compound	space group	functional	remark	result
NbCu2Se4	P-42m	r2SCAN+rVV10	-	cell volume (7 atoms) 167.2 Å³
NaCl-type BaO	-	PBEsol	-	unit cell volume (Z = 4) 167.4 Å³
BiAl2O5	C2/c	r2SCAN	-	cell volume (Z = 4) 351.9 Å³
wadsleyite (Mg2SiO4)	-	r2SCAN+rVV10	-	conventional cell volume 534.2 Å³; number of atoms in the cell 56
NiLiF3	P1	r2SCAN+rVV10	-	unit cell volume (20 atoms) 198.8 Å³
Al2P	P-3m1	r2SCAN+rVV10	-	volume of the unit cell 99.35 Å³; number of atoms in the cell 6
Cd2BaCs2Se4	C2/m	PBEsol	-	cell volume V 613.5 Å³; number of atoms in the cell 18
LiScTe2	Pnnm	PBEsol	-	cell volume V 196.5 Å³; number of formula units Z 2
ζ′-SnAu5	-	PET-OMat-S (machine-learned potential)	-	volume of the conventional unit cell (hexagonal axes, 18 atoms) 340.1 Å³; volume per atom 18.90 Å³
TlPt2Np2	P4/mbm	LDA	not the ground state	volume of the conventional unit cell (10 atoms) 209.7 Å³; volume per atom 20.97 Å³
MgPd2Cu	Fm-3m	PET-OMat-S (machine-learned potential)	-	volume of the conventional unit cell 234.2 Å³; number of formula units Z 4; volume per atom 14.64 Å³
CoMnB2	Pmc2_1	r2SCAN	-	unit cell volume (8 atoms) 64.24 Å³
CdAgLiSiSe3Te	P1	r2SCAN	-	cell volume 209.6 Å³; number of formula units Z 1
Cd4SeS3	Pmn2_1	HSE06	-	cell volume V (16 atoms) 420.8 Å³; volume per atom 26.30 Å³
Sc2SbSe	Pnma	r2SCAN	-	unit cell volume (16 atoms) 374.2 Å³
Mo3IrTe5	P-1	r2SCAN+rVV10	-	cell volume V 1479 Å³; number of formula units Z 6
rock salt MgSe	Fm-3m	PBE	-	unit-cell volume (8 atoms) 166.9 Å³
AuYSi	P-62m	LDA	-	unit-cell volume (Z = 3) 167.4 Å³
fcc Ca	Fm-3m	PBE	-	cell volume (4 atoms) 168.9 Å³
monoclinic TaBiBa2O6	-	r2SCAN	-	unit cell volume (Z = 2) 315.4 Å³
In2GaPAs2	I-4m2	PET-MAD-S 1.6 (machine-learned potential)	-	cell volume (12 atoms) 307.5 Å³
alpha-Ti	-	GFN1-xTB (tight binding)	-	unit cell volume 36.60 Å³; number of atoms in the cell 2
CsCl-type FeSi	-	r2SCAN+rVV10	-	unit cell volume (Z = 1) 20.18 Å³; volume per atom 10.09 Å³
BN	P-6m2	optB88-vdW	-	unit cell volume (Z = 2) 35.69 Å³
BaCa2F6	Immm	r2SCAN	-	unit cell volume (18 atoms) 278.3 Å³; volume per atom 15.46 Å³
Ti2CN	R-3m	PET-OMAD-S (machine-learned potential)	-	unit cell volume (hexagonal axes, 12 atoms) 114.7 Å³
Mn4RbS4Cl	Cmmm	PBE	-	unit cell volume (20 atoms) 535.6 Å³; volume per atom 26.78 Å³
tetragonal double perovskite AuAgCs2Cl6	-	HSE06	-	unit-cell volume 636.6 Å³; number of atoms in the cell 20
TiW5Al2C4	P3m1	PET-OMAD-S (machine-learned potential)	-	unit-cell volume (Z = 1) 146.2 Å³
Sm3RbF10	Fm-3m	r2SCAN	-	volume of the conventional unit cell (112 atoms) 1673 Å³
Ta3WC4	Pm-3m	PBE	-	unit cell volume (Z = 1) 87.23 Å³; volume per atom 10.90 Å³
ZnCdMgTe3	Imm2	r2SCAN	-	unit cell volume 389.5 Å³; number of formula units Z 2; volume per atom 32.46 Å³